Simulation summary

With HSE06@PBE, we obtain for the (001) surface of HfZrO4 (space group P21/c) (8.0 Å film) a calculated band gap of 5.17 eV. Calculations on SrTi(PO4)2 (space group C2/c, #15) with r2SCAN yield a calculated band gap of 3.23 eV. Experimentally, SrTi(PO4)2 (phase not stated) has an optical gap of 3.6 eV (UV absorption edge, UV-Vis absorption). With rev-vdW-DF2, we obtain for VFe2Co (space group P4/mmm, #123) (-0.75% uniaxial strain along [100]) (remark: doubtful) a calculated band gap of 0.00 eV. With G0W0 with spin-orbit coupling, we obtain for HgAs2O6 (space group P-31m, #162) a calculated band gap of 3.06 eV. Calculations on Cs3LiAuI5 (space group P1, #1) with HSE06 yield a calculated band gap of 3.18 eV. Calculations on Li2CaGeO4 (space group I-42m) (+1.5% biaxial strain in the (001) plane) with HSEsol yield a calculated band gap of 5.89 eV. Calculations on Fr2NaAlI6 (space group Fm-3m, #225) with DD-RSH-CAM with spin-orbit coupling yield a calculated band gap of 2.84 eV. With HSE06, we obtain for LiLaO(OH)2 (space group Fmmm, #69) a calculated band gap of 4.61 eV.